Computed values

YMoMnSi2 (I-4m2)
functional: r2SCAN
net moment: 0.6 μB/atom

BaSrCaSeO6 (F-43m)
functional: r2SCAN + spin-orbit coupling
valence split off energy: 0.019 eV
valence spin splitting: 0.00 meV
conduction spin splitting: 0.00 meV

MgZnO2 (P3m1)
functional: r2SCAN+rVV10
net moment: 0.0 μB/atom

CsCdCrCl6 (P312)
functional: r2SCAN+U+rVV10
mean Bader charge (Cs): 0.90 e
mean Bader charge (Cd): 1.23 e
mean Bader charge (Cr): 1.68 e
mean Bader charge (Cl): -0.63 e

RhMnCuSe4 (Imma)
functional: HSE06
computed band gap: 0.0 eV

FeRh(110)/cubic ZnS(110) interface
functional: r2SCAN+rVV10
shortest distance across: 2.35 Å
interface dipole: 0.247 eV

NaCuHfS3 (P21/m)
functional: r2SCAN
energy of formation: -1.4 eV/atom

Ag6O(SeO3)2 (R-3m)
functional: DD-r2SCANH with spin-orbit coupling
excess of the least direct gap over the band gap by DD-r2SCANH: 0.03 eV

ZnRu5Hf4 (P4/mmm)
functional: PBEsol
computed band gap: 0.0 eV

Hf7SiO16 (P-1)
functional: r2SCAN
mean Bader basin volume (Hf): 9.9 Å³
mean Bader basin volume (Si): 2.9 Å³
mean Bader basin volume (O): 12.3 Å³

Cs2Mo3O12Se (P63), at 600 K
functional: r2SCAN
lattice thermal conductivity: 0.83 W/(m K)
isotopically pure lattice thermal conductivity: 0.84 W/(m K)
lattice thermal conductivity in 100 nm grains: 0.81 W/(m K)
lattice thermal diffusivity: 0.35 mm²/s
isochoric heat capacity: 2.34 MJ/(m³ K)
heat capacity weighted anharmonic linewidth percent of frequency: 5.8

In2Te3 (indium sesquitelluride) (I41md)
functional: HSE06
computed widest gap near the Fermi level: 2.045 eV
computed gap between filled and empty levels: 2.045 eV
measured: In2Te3 (F-43m): band gap = 1.2 eV

NbK3Se2Te2 (Fmm2), As dopant on a Te site, 1 in 8
functional: r2SCAN+D3(BJ)-ATM
net spin moment of the cell: 1 μB
largest spin moment on one atom: 0.381 μB

YPdPb (P-62m)
functional: r2SCAN
interband ε2 (0.5 eV): 21
interband ε2 (0.75 eV): 24
interband ε2 (1 eV): 45
interband ε2 (1.25 eV): 27
interband ε2 (1.5 eV): 23
interband ε2 (2 eV): 19

Imma Zn2SnO4(001) [spinel (100)] on I-42d CuInSe2(101)
functional: r2SCAN+rVV10
work of separation: 0.75 J/m²
shortest distance across: 1.95 Å
interface dipole: -0.37 eV

W3SiGe5 (C2), +5.4% shear strain between [001] and [010]
functional: r2SCAN
lowest optical phonon at the zone centre (negative if imaginary): 111.2 cm⁻¹